| crystal | space group | case | theory | remark | result |
|---|---|---|---|---|---|
| Al2TeSe4 | I4/m | -1% uniaxial strain along [110] | r2SCAN meta-GGA | - | lowest optical phonon at the zone centre (negative if imaginary) 90.65 cm⁻¹; mean electronic relative permittivity 7.657; long-wavelength refractive index (mean over directions) 2.767 |
| Ge-III | - | - | r2SCAN meta-GGA | - | elastic constant (C11) 169 GPa; elastic constant (C12) 18.4 GPa; elastic constant (C13) 28.0 GPa; elastic constant (C33) 96.3 GPa; elastic constant (C44) 56.7 GPa; elastic constant (C66) 46.2 GPa |
| NaAu(SO4)2 | P21/c, No. 14 | conduction-band electrons | r²SCAN+SOC | The electrons are so heavy that they may hop rather than move in bands, which the calculation assumes | highest power factor over relaxation time (300 K) 5.7 ×10¹⁰ W/(m K² s); highest power factor over relaxation time (600 K) 3.6 ×10¹⁰ W/(m K² s); highest power factor over relaxation time (900 K) 2.5 ×10¹⁰ W/(m K² s) |
| hexagonal Nb2AlC (0001)/stannite-type Ag2ZnSnS4 (001) | - | - | r²SCAN+rVV10 | this method failed a lab check: work of separation | work of separation 3.49 J/m² |
| Cs2RbK2CuSb2 | R-3m, No. 166 | - | r²SCAN+rVV10 | - | distance to the next valence band 0.00 eV |
| Tl3AlCl6 | Cmc21, No. 36 | - | r²SCAN+rVV10 | - | hole mass (along c) 5.2 m_e; hole mass (along a) 9.4 m_e |
| Mg2Zn3S4Se | I-4m2, No. 119 | - | r2SCAN meta-GGA | doubtful: two programs disagree under PBEsol | lowest optical phonon at the zone centre (negative if imaginary) 59.84 cm⁻¹ |
| VO | Pmmn, No. 59 | - | r²SCAN+U | - | net magnetic moment 0.00 μB per atom |
| C2H5LiO2 | Pbca, No. 61 | - | r²SCAN+rVV10 | - | elastic constant (C44) 10.0 GPa; elastic constant (C55) 4.3 GPa; elastic constant (C66) 12.0 GPa |
| HgCd2S3 | Cc | - | strained cells' stresses (r²SCAN+rVV10) | - | longitudinal modulus, as AMSET was given it 83 GPa |
| BiSc5Se4 | Immm, No. 71 | - | r2SCAN meta-GGA | - | formation energy -1.58 eV per atom |
| Y2NiGaSn5 | Amm2 | (111) surface, no spin | DFT (PBEsol) | - | surface energy 0.97 J/m² |